DFT results

compound	space group	case	functional	remark	result
CePt3Al5 intermetallic	Pnma	-	r²SCAN	-	DOS at the Fermi level 0.45 per eV per atom
melilite-type Sr2ZnGe2OS6 (100) surface	-	top layer S, then Sr	r²SCAN	-	E − E_VBM of occupied surface states 0.81 eV; direction-averaged surface stress (tensile positive) 0.3 N/m
AlGaS2Te	Pmm2	(2+2) SL	GGA-PBEsol	doubtful	orientationally averaged effective hole mass (harmonic average) 1.747 mₑ
SrLaAgZn intermetallic	P4mm	-	r²SCAN	-	electric field gradient Vzz at Sr -1.71 ×10²¹ V/m²; asymmetry parameter η of the Sr EFG tensor 0.00; abs(CQ) for Sr 12.6 MHz; position of the highest-frequency peak in the strontium NQR spectrum 2.10 MHz; electric field gradient Vzz at La 1.47 ×10²¹ V/m²; asymmetry parameter η of the La EFG tensor 0.00
Ca2Pd5Ga2Al intermetallic	P4/mbm	-	r²SCAN	-	real part of the dielectric function at 633 nm -9.4; imaginary part of the dielectric constant at a wavelength of 633 nm 12
NbRuGa intermetallic	P-62m	-	r²SCAN	-	mean Bader charge on niobium atoms 1.16 e; mean Bader charge on ruthenium atoms -1.15 e; mean Bader charge on gallium atoms -0.02 e
MnIr5 intermetallic	P2/m	-	GGA-PBEsol	-	ρ(300 K) 13 μΩ·cm
Mo2Cr3Fe intermetallic	R-3m	P = 12 GPa	LDA	-	N(E) within ~0.2 eV of EF 1.350 states/eV per atom